Computed values

Task: estimate the r2SCAN+rVV10 result for an Ag (110)/CsBr (110) stack (remark: this method failed a lab check: work of separation).
Answer: W_sep 0.435 J m-2

Task: estimate the r2SCAN+rVV10 result for a Ti5Al2C3 (0001)/ErMg (110) stack, fit 3.
Answer: W_sep 2.96 J m-2, shortest film–substrate distance 3.02 Å and contact potential difference 1.00 eV

Task: estimate the r2SCAN+rVV10 result for an ilmenite-type CaSnO3 (01-12)/GdVO4 (110) stack.
Answer: W_sep 0.941 J m-2, shortest film–substrate distance 2.10 Å and interfacial dipole -1.58 eV

Task: estimate the r2SCAN+rVV10 result for I4/mmm KrF2(101) on R-3c Al2O3(01-12).
Answer: W_sep 1.07 J m-2, shortest film–substrate distance 1.69 Å and interfacial dipole 1.12 eV

Task: estimate the r2SCAN+rVV10 result for Cmcm Sr2Ta2O7(010) on P-4m2 InGaP2(100) [zincblende (110)].
Answer: W_sep 0.902 J m-2, shortest film–substrate distance 2.32 Å and interfacial dipole -1.26 eV

Q: What does r2SCAN+rVV10 give for a cubic ZnS (100)/AlInAs2 (001) [zincblende (100)] stack?
A: The W_sep is 0.66 J m-2, the shortest film–substrate distance is 2.43 Å and the interfacial dipole is 0.32 eV.

Q: What does r2SCAN+rVV10 give for a TiN (001) coating on Mo2C (111) (ζ-Fe2N type)?
A: The W_sep is 2.86 J m-2, the effective work of adhesion min(W_sep, 2γ_metal) is 2.86 J m-2, the Young contact angle θY is 53 ° and the separation between the metal and substrate slabs is 1.72 Å.

Q: What does r2SCAN+rVV10 give for an InTe (110)/rhombohedral LaAlO3 (10-14) stack (remark: this method failed a lab check: work of separation)?
A: The W_sep is 0.57 J m-2.

Task: estimate the r2SCAN+rVV10 result for a BeO (11-20)/TiO2 (100) (P42/mnm) stack.
Answer: W_sep 0.908 J m-2, shortest film–substrate distance 1.56 Å and interfacial dipole -0.330 eV

Q: What does r2SCAN+rVV10 give for a Ca3PN (110)/InGaAs2 (112) [zincblende (110)] stack?
A: The W_sep is 0.821 J m-2, the shortest film–substrate distance is 2.15 Å and the interfacial dipole is -2.16 eV.

Q: What does r2SCAN+rVV10 give for P-4m2 Si3Ge(112) [diamond structure (110)] on Fd-3m Bi2Sn2O7(110)?
A: The W_sep is 1.50 J m-2 and the shortest film–substrate distance is 1.64 Å.

Task: estimate the r2SCAN+rVV10 result for a ZrMo2 (100)/MgSiAs2 (101) stack (remark: this method failed a lab check: work of separation).
Answer: W_sep 3.29 J m-2

Q: What does r2SCAN+rVV10 give for a TeO2 (101)/SrHCl (001) stack?
A: The W_sep is 0.252 J m-2, the shortest film–substrate distance is 2.88 Å and the interfacial dipole is -0.377 eV.

Task: estimate the r2SCAN+rVV10 result for a hexagonal La (0001)/Ir2Si (001) stack.
Answer: W_sep 3.91 J m-2, shortest film–substrate distance 2.69 Å and contact potential difference -1.69 eV

Q: What does r2SCAN+rVV10 give for a ZrSe2 (0001)/MgF2 (110) stack?
A: The W_sep is 0.238 J m-2, the shortest film–substrate distance is 2.96 Å and the interfacial dipole is 0.0667 eV.

Task: estimate the r2SCAN+rVV10 result for Pnma BaH2(100) on Pbam PbZrO3(100).
Answer: W_sep 0.902 J m-2, shortest film–substrate distance 2.11 Å and interfacial dipole 0.403 eV